Simulation summary

We ran r2SCAN meta-GGA on 18H-silicon carbide (T/K = 600) and found that its cubic forces at classical thermal displacements percent of harmonic is 14, its four phonon percent of heat carrying phonons scattering is 3 and its tunnelling percent of conductivity is 3.
We ran r2SCAN+rVV10 on tetragonal AgCd2InSe4 [I-42m] (T/K = 300) and found that its cubic forces at classical thermal displacements percent of harmonic is 24, its four phonon percent of heat carrying phonons scattering is 40 and its tunnelling percent of conductivity is 8.
When cubic RhAsSe [P213] (T/K = 600) is calculated with r2SCAN meta-GGA, the cubic forces at classical thermal displacements percent of harmonic is 16, the four phonon percent of heat carrying phonons scattering is 9 and the tunnelling percent of conductivity is 1.
When calcium metagermanate wollastonite (T/K = 300) is calculated with r2SCAN meta-GGA, the cubic forces at classical thermal displacements percent of harmonic is 16, the four phonon percent of heat carrying phonons scattering is 17 and the tunnelling percent of conductivity is 21.
We ran r2SCAN meta-GGA on trigonal MgSiTeO6 [P-31c] (T/K = 300) and found that its cubic forces at classical thermal displacements percent of harmonic is 11, its four phonon percent of heat carrying phonons scattering is 4 and its tunnelling percent of conductivity is 2.
When monoclinic Ba2LaSbO6 [C2/m] (T/K = 300) is calculated with r2SCAN meta-GGA, the cubic forces at classical thermal displacements percent of harmonic is 15, the four phonon percent of heat carrying phonons scattering is 21 and the tunnelling percent of conductivity is 24.
When NiCr2S4 [C2/m] (at 600 K) is calculated with r2SCAN meta-GGA, the cubic forces at classical thermal displacements percent of harmonic is 23, the four phonon percent of heat carrying phonons scattering is 11 and the tunnelling percent of conductivity is 8.
We ran r2SCAN+rVV10 on Cd2Sn2SbAs3 [C2] (at 300 K) and found that its cubic forces at classical thermal displacements percent of harmonic is 19, its four phonon percent of heat carrying phonons scattering is 19 and its tunnelling percent of conductivity is 1.
We ran r2SCAN meta-GGA on orthorhombic CuAuS [Cmcm] (T/K = 300) and found that its cubic forces at classical thermal displacements percent of harmonic is 23, its four phonon percent of heat carrying phonons scattering is 21 and its tunnelling percent of conductivity is 3.
When monoclinic Ge3AsP2 [C2/m] (T/K = 300) is calculated with r2SCAN+rVV10, the cubic forces at classical thermal displacements percent of harmonic is 15, the four phonon percent of heat carrying phonons scattering is 6 and the tunnelling percent of conductivity is 0.00.
When α-zinc metaphosphate (T/K = 300) is calculated with r2SCAN meta-GGA, the cubic forces at classical thermal displacements percent of harmonic is 14, the four phonon percent of heat carrying phonons scattering is 15 and the tunnelling percent of conductivity is 9.
When orthorhombic Ba2CuO3 [Immm] (T/K = 600) is calculated with r2SCAN meta-GGA, the cubic forces at classical thermal displacements percent of harmonic is 26, the four phonon percent of heat carrying phonons scattering is 10 and the tunnelling percent of conductivity is 9.